Mn₅Ge₃ (P6₃/mcm) | DFT (r2SCAN) | unit cell volume (Z = 2) 224.0 Å³
PtCu₆ (Fmmm) | DFT (r2SCAN) | volume of the conventional unit cell 345.8 Å³ | number of formula units Z 4 | volume per atom 12.35 Å³
chalcopyrite MgSiP₂ | MS-B86bl | unit cell volume (Z = 4) 338.6 Å³ | volume per atom 21.16 Å³
PdNiAlBi (Pmn21) | PET-OMat-S (machine-learned potential) | conventional cell volume 139.6 Å³ | number of atoms in the cell 8
BTe (R-3m) | r²SCAN+rVV10 | unit cell volume (hexagonal axes) 248.8 Å³ | number of formula units Z 6 | volume per atom 20.73 Å³
orthorhombic CaTiO3 (Pnma) | revPBE | cell volume V 232.6 Å³ | number of atoms in the cell 20
C₁₂H₄I₄Se₂S₄ (P-1) | r²SCAN+D3(BJ)-ATM | cell volume V 464.9 Å³ | number of formula units Z 1
KRu4O8 (I4/m) | DFT (r2SCAN) | unit-cell volume 307.3 Å³ | number of atoms in the cell 26
WGe (P-6m2) | AM05 | volume of the unit cell (2 atoms) 31.23 Å³
AcMgI (P-3m1) | vdW-DF-cx | cell volume (Z = 2) 235.1 Å³ | volume per atom 39.18 Å³
KGaSe₂ (C2/c) | DFT (r2SCAN) | conventional cell volume 485.0 Å³ | number of atoms in the cell 16 | volume per atom 30.31 Å³
La₂In₃Al (Fmmm) | DFT (r2SCAN) | unit cell volume 1317 Å³ | number of formula units Z 8 | volume per atom 27.43 Å³
In₃Ga₄P₆As (R3m) | DFT (PBEsol) | volume of the conventional unit cell (hexagonal axes, Z = 3) 953.3 Å³
ZrSn2S6 (C2/m) | DFT (LDA) | unit cell volume 386.0 Å³ | number of atoms in the cell 18 | volume per atom 21.44 Å³
CaMnO₃ (Pnma) | DFT (r2SCAN) (remark: not the ground state) | conventional cell volume 207.4 Å³ | number of formula units Z 4 | volume per atom 10.37 Å³
α-B | CHGNet 0.3.0 (machine-learned potential) | cell volume V (hexagonal axes, 36 atoms) 263.1 Å³ | volume per atom 7.308 Å³